| crystal | symmetry | method | remark | result |
|---|---|---|---|---|
| Au2As | Fm-3m, no. 225 | DFT-HSE06 | - | cell volume V 242.3 Å³; number of formula units Z 4 |
| OsSbP | P21/c, no. 14 | DFT-r2SCAN | - | volume of the conventional unit cell (Z = 4) 216.4 Å³; volume per atom 18.03 Å³ |
| Cu2Se | Pn-3m, no. 224 | DFT-PBEsol | - | unit cell volume 136.5 Å³; number of atoms in the cell 6 |
| La3Fe | Pnma, no. 62 | DFT-r2SCAN | - | cell volume (Z = 4) 492.8 Å³; volume per atom 30.80 Å³ |
| LiAgSc2Se3Te | P1, no. 1 | DFT-PBEsol | - | cell volume V 220.4 Å³; number of atoms in the cell 8 |
| Sc2InN | R-3m, no. 166 | DFT-HSE06 | - | unit cell volume (hexagonal axes, Z = 3) 204.7 Å³ |
| TiTaCo4Al2 | R-3m, no. 166 | DFT-r2SCAN | - | cell volume (hexagonal axes, 24 atoms) 302.9 Å³ |
| CaH4P2O8 | P-1, no. 2 | DFT-r2SCAN | - | unit cell volume (Z = 2) 300.0 Å³ |
| Zn3SSeTe | P3m1, no. 156 | DFT-PBEsol | - | volume of the unit cell 138.4 Å³; number of formula units Z 1; volume per atom 23.06 Å³ |
| InOsO4 | P2/c, no. 13 | DFT-r2SCAN | - | unit cell volume 141.6 Å³; number of atoms in the cell 12 |
| Tl2ZrF6 | P-3m1, no. 164 | r2SCAN+rVV10 | - | volume of the conventional unit cell (Z = 1) 150.2 Å³ |
| LiIr2Tl | P63/mmc | DFT-PBEsol | - | conventional cell volume (Z = 2) 131.2 Å³ |
| GaAl2PAs2 | Imm2, no. 44 | DFT-PBE | - | cell volume 271.8 Å³; number of formula units Z 2; volume per atom 22.65 Å³ |
| CdI2-type TiCl2 | - | AM05 | it relaxed far from the starting structure | volume of the conventional unit cell (Z = 1) 85.95 Å³ |
| MgInAlO4 | R3m | SevenNet-0 (machine-learned potential) | - | cell volume V (hexagonal axes, 21 atoms) 242.5 Å³ |
| LaAlO3 | Imma, no. 74 | DFT-r2SCAN | - | conventional cell volume 218.1 Å³; number of formula units Z 4; volume per atom 10.91 Å³ |